Simulation summary

r2SCAN+rVV10 run on cesium rubidium neptunium bromide (CsRbNpBr6) in #163 finished: electron effective mass along c = 31 m0
r2SCAN+rVV10 run on beta-PdCl2 in #148 finished: conduction-band effective mass parallel to the ab plane = 2.7 m0, electron effective mass along c = 1.7 m0
r2SCAN+rVV10 run on LiPbLaSe3 in P21/m finished: effective mass of electrons along the crystallographic b axis = 0.67 m0, conduction-band effective mass at 4° from the a axis = 1.4 m0, electron m* at 4° relative to the a–b plane normal = 5.6 m0
r2SCAN+rVV10 run on ScSeCl in #131 finished: conduction-band effective mass parallel to the ab plane = 1.1 m0, electron effective mass along c = 0.33 m0
DFT (r2SCAN) run on Gd2Mn3Sb4S12 in P-1 finished: conduction-band effective mass at 26° from the a axis = 0.54 m0, electron effective mass at 11° from [1−11] = 0.57 m0, electron effective mass at 16° from [111] = 1.4 m0
DFT (r2SCAN) run on Ca3P6O6N8 in P-3 finished: conduction-band effective mass parallel to the ab plane = 1.1 m0, electron effective mass along c = 0.92 m0
r2SCAN+rVV10 run on C9H12N6O5 in #2 finished: electron effective mass at 16° from [1−10] = 3.3 m0, electron effective mass at 15° from [110] = 15 m0, electron m* at 13° relative to the a–b plane normal = 33 m0
DFT (r2SCAN) run on BaNpO2(PO4)·H2O in #14 finished: effective mass of electrons along the crystallographic b axis = 19 m0, electron effective mass along c = 24 m0